First-principles data

According to DFT-r2SCAN, Co3Si4 in Pnma has a nearest neighbours (Co–Si) of 2.18 Å.
At the DFT-r2SCAN level, Y3PrS6 in P2_1/m shows a nearest neighbours (Y–S) of 2.66 Å and a nearest neighbours (Pr–S) of 2.92 Å.
At the r²SCAN+rVV10 level, Ba6PS3Cl2 in C2/m shows a nearest neighbours (Ba–S) of 3.13 Å, a nearest neighbours (Ba–P) of 3.17 Å and a nearest neighbours (Ba–Cl) of 3.27 Å.
According to r²SCAN+U, Pu2KCl7 in Cmmm has a nearest neighbours (Pu–Cl) of 2.72 Å and a nearest neighbours (K–Cl) of 3.70 Å.
According to DFT-r2SCAN, Hf2Sc3MgN6 in C2/m has a nearest neighbours (Hf–N) of 2.15 Å, a nearest neighbours (Sc–N) of 2.22 Å and a nearest neighbours (Mg–N) of 2.25 Å.
According to r²SCAN+rVV10, OsLiCsCl6 in P312 has a nearest neighbours (Os–Cl) of 2.34 Å, a nearest neighbours (Li–Cl) of 2.51 Å and a nearest neighbours (Cs–Cl) of 3.41 Å.
According to DFT-r2SCAN, Ca3SrS4 in P4/mmm has a nearest neighbours (Ca–S) of 2.82 Å and a nearest neighbours (Sr–S) of 2.90 Å.
At the DFT-r2SCAN level, FeMnLaSi2 in I-4m2 shows a nearest neighbours (Fe–Si) of 2.46 Å, a nearest neighbours (Mn–Si) of 2.46 Å and a nearest neighbours (La–Si) of 3.17 Å.
At the r²SCAN+U level, NiCaF5 in C2/c shows a nearest neighbours (Ni–F) of 1.78 Å and a nearest neighbours (Ca–F) of 2.22 Å.
According to DFT-r2SCAN, RuLaH5 in P2_1/m has a nearest neighbours (Ru–H) of 1.67 Å and a nearest neighbours (La–H) of 2.46 Å.
At the r²SCAN+U level, Fe2ZnBa3O9 in P-3m1 shows a nearest neighbours (Fe–O) of 1.87 Å, a nearest neighbours (Zn–O) of 2.09 Å and a nearest neighbours (Ba–O) of 2.79 Å.
According to r²SCAN+rVV10, Cs10O3I4 in I4/mmm has a nearest neighbours (Cs–O) of 2.73 Å and a nearest neighbours (Cs–I) of 3.93 Å.
At the DFT-r2SCAN level, Hf2Fe3Ir in R-3m shows a nearest neighbours (Fe–Fe) of 2.49 Å, a nearest neighbours (Fe–Ir) of 2.56 Å and a nearest neighbours (Hf–Ir) of 2.93 Å.
According to DFT-r2SCAN, NpRh3 in Pm-3m has a nearest neighbours (Np–Rh) of 2.84 Å.
According to DFT-r2SCAN, Zn4PtNiLa2 in Amm2 has a nearest neighbours (Ni–Zn) of 2.53 Å, a nearest neighbours (Pt–Zn) of 2.66 Å, a nearest neighbours (La–Ni) of 2.68 Å and a nearest neighbours (La–Pt) of 2.79 Å.
According to DFT-r2SCAN, RhTlNa2O4 in P2/m has a nearest neighbours (Rh–O) of 2.08 Å, a nearest neighbours (Tl–O) of 2.28 Å and a nearest neighbours (Na–O) of 2.33 Å.
According to r²SCAN+U, Fr2CuCr4O14·2H2O in P-1 has a nearest neighbours (O–H) of 0.98 Å, a nearest neighbours (Cr–O) of 1.58 Å, a nearest neighbours (Cu–O) of 1.94 Å and a nearest neighbours (Fr–O) of 3.06 Å.
At the DFT-r2SCAN level, AuNb4SiC2 in P-6m2 shows a nearest neighbours (Nb–C) of 2.18 Å, a nearest neighbours (Nb–Si) of 2.65 Å and a nearest neighbours (Nb–Au) of 2.90 Å.
According to r²SCAN+U, Cu2MnF8 in I-42m has a nearest neighbours (Cu–F) of 1.90 Å and a nearest neighbours (Mn–F) of 1.93 Å.
According to DFT-r2SCAN, Au2Y2GeSi in P3m1 has a nearest neighbours (Au–Si) of 2.53 Å, a nearest neighbours (Au–Ge) of 2.55 Å, a nearest neighbours (Y–Ge) of 3.00 Å and a nearest neighbours (Y–Si) of 3.03 Å.
According to DFT-r2SCAN, La2AsH3 in C2/m has a nearest neighbours (H–H) of 2.19 Å, a nearest neighbours (La–H) of 2.30 Å and a nearest neighbours (La–As) of 3.09 Å.
According to DFT-r2SCAN, AlSmGe in I4_1md has a nearest neighbours (Al–Ge) of 2.42 Å and a nearest neighbours (Sm–Ge) of 3.21 Å.
According to DFT-r2SCAN, W4Nb3La7O30 in P-1 has a nearest neighbours (W–O) of 1.79 Å, a nearest neighbours (Nb–O) of 1.85 Å and a nearest neighbours (La–O) of 2.40 Å.
According to r²SCAN+rVV10, HgPb4Se5 in I4/mmm has a nearest neighbours (Hg–Se) of 2.79 Å and a nearest neighbours (Pb–Se) of 2.89 Å.